DFT results

| crystal | space group | system | method | remark | result |
|---|---|---|---|---|---|
| NaBaLaBr6 | P-31c | - | r2SCAN+rVV10 shifted to the HSE06 gap | - | refractive index at long wavelengths 1.73; electronic permittivity 3.01; refractive index at 589 nm 1.76; birefringence at long wavelengths 0.011; birefringence at 589 nm 0.012; Abbe number 34 |
| orthorhombic Cu2GeSe3 | Imm2 | -0.5% biaxial strain in the (001) plane | PET-MAD-S 1.6 (machine-learned potential) | - | lowest optical phonon at the zone centre (negative if imaginary) 54.79 cm⁻¹ |
| monoclinic K2MgSnBr6 | P21/c | - | r2SCAN+rVV10 | - | field gradient Vzz (K) -0.76 ×10²¹ V/m²; field gradient's asymmetry (K) 0.33; quadrupole coupling size (K) 1.11 MHz; highest NQR line (K) 0.564 MHz; field gradient Vzz (Mg) 0.197 ×10²¹ V/m²; field gradient's asymmetry (Mg) 0.88 |
| Co2Ni2Cu | - | (10-10)-oriented film, thickness: approx. 8 Å, indexing: ordered cell, substitution: Pt for outermost Ni | HSE12s | - | density of states within about 0.2 eV of the Fermi level 0.229 states/eV per atom; spin polarisation near the Fermi level 5.71 %; largest spin moment on one atom 2.398 μB |
| orthorhombic ErCuP2 | Pnma | - | r²SCAN | - | shear modulus 69.6 GPa; Young's modulus 172 GPa; Poisson ratio 0.24; density 7.34 g/cm³; hydrostatic bulk modulus 109 GPa; universal anisotropy index 0.04 |
| D022 VPt3 | I4/mmm | +3% biaxial strain in the (100) plane, other dimensions held | GGA-PBEsol | without LO-TO splitting | highest zone-center phonon frequency 160 cm⁻¹ |
| monoclinic NiRhTe4 | P2/m | - | r2SCAN+rVV10 | - | plasma frequency 3.97 eV; rms Fermi velocity 6.70 ×10⁵ m/s; resistivity times mean free path 22.2 ×10⁻¹⁶ Ω m²; lowest plasma frequency 3.05 eV; highest plasma frequency 4.46 eV; resistivity times mean free path along best axis 18.4 ×10⁻¹⁶ Ω m² |
| monoclinic Sc2Co3Ga9 | C2/c | - | r²SCAN | - | field gradient Vzz (Sc) 0.63 ×10²¹ V/m²; field gradient's asymmetry (Sc) 0.17; quadrupole coupling size (Sc) 3.34 MHz; highest NQR line (Sc) 0.714 MHz |
| SnIrO4 | Cmmm | - | r²SCAN | - | elastic constant (C11) 511 GPa; elastic constant (C12) 26.2 GPa; elastic constant (C13) 165 GPa; elastic constant (C22) 410 GPa; elastic constant (C23) 167 GPa; elastic constant (C33) 541 GPa |
| MgGaSn | P-1 | - | r²SCAN | - | permittivity at 633 nm (ε1) -20; permittivity at 633 nm (ε2) 25 |
| Y2MgRu | P4/mmm | 99Ru Mössbauer spectrum | r²SCAN | - | isomer shift against Ru metal (Ru) -0.07 mm/s; quadrupole coupling (Ru) 0.29 mm/s; field gradient Vzz (Ru) 3.80 ×10²¹ V/m²; field gradient's asymmetry (Ru) 0.00 |
| tetragonal SrAg6Si2 | P4/mmm | - | SCAN+rVV10 | - | density of states within about 0.2 eV of the Fermi level 0.275 states/eV per atom |
| Ti4SnGeAs2Te4 | I-42m | at 3 GPa | r2SCAN+D3(BJ) | - | lowest optical phonon at the zone centre (negative if imaginary) 73.64 cm⁻¹ |
| monoclinic LaTe2 | P21/c | - | r²SCAN | without LO-TO splitting | highest zone-center phonon frequency 150 cm⁻¹ |
| Cmmm BiTi8O7(010) on Fddd RuAl2(001) | - | - | r2SCAN+rVV10 with HSE06 band edges | this method failed a lab check: a barrier's change between two metals on one substrate | electron barrier 0.66 eV; hole barrier -0.07 eV |
| monoclinic La6Sb2As3Te | C2/m | - | r2SCAN+rVV10 | - | mean Bader charge (La) 1.62 e; mean Bader charge (Sb) -1.61 e; mean Bader charge (As) -1.73 e; mean Bader charge (Te) -1.32 e |